DFT results

cubic barium zirconate, neutral Ba vacancy, under barium-rich conditions by DFT-r2SCAN → unrelaxed formation energy E_f 10.43 eV, net moment change 1.9 μB
C₂₃H₂₈NO₃P in P1 by r²SCAN+rVV10 → E(VB) − E(VB−1) 0.73 eV
Ba₂SeO₅ in I4mm by DFT-r2SCAN → highest polar LO phonon frequency 830 cm⁻¹
Nd₂Zn₅Sn in Cmcm by DFT-r2SCAN → wavelength of the reflectance dip 580 nm, reflectance at the dip minimum 48 %
Te₂SO₇(010) with a strontium(101̄0) overlayer by r²SCAN+rVV10 with HSE06 band edges (remark: this method failed a lab check: a barrier's change between two metals on one substrate) → Schottky barrier to the conduction band 1.66 eV, Schottky barrier to the valence band 3.17 eV
LaTa3O9 in Pnma, holes by HSE06 + SOC → largest ratio of power factor to scattering time at 300 K 6.9 ×10¹⁰ W/(m K² s), largest ratio of power factor to scattering time at 600 K 16 ×10¹⁰ W/(m K² s), largest ratio of power factor to scattering time at 900 K 21 ×10¹⁰ W/(m K² s)
ZrNbO₄ in C2/m, (100)-oriented surface, O-terminated, with Nb, O and O beneath by DFT-r2SCAN → displacement of surface oxygen atoms away from the middle of the slab -0.17 Å
Ti₂PdZn₃ in Cmmm by DFT-r2SCAN → (ρλ)_max (worst transport axis) 30.1 ×10⁻¹⁶ Ω m², degree of spin polarization of the current 16 %
BaZnF4 in Cmc21, (010) surface, ending in F over F and Ba by DFT-r2SCAN → displacement of surface fluorine atoms away from the middle of the slab -0.09 Å
YCo2As2 in P4/nmm by r²SCAN + SOC → total spin magnetisation (μ₀M_spin) 0.13 T
BaZrSi3O9 in P-6c2 by DFT-r2SCAN → modulus of rigidity 51.1 GPa, E 133 GPa, Poisson's ratio (μ) 0.30, volumetric mass density 3.78 g/cc, K 109 GPa, universal anisotropy index A^U 0.01; vs measured: density = 3.85 g/cm³ (benitoite structure, X-ray density, X-ray powder diffraction)
Ra₂AgO₃ in Immm by DFT-r2SCAN → interband ε_2 at 3 eV 1.7, interband ε_2 at 5 eV 1.9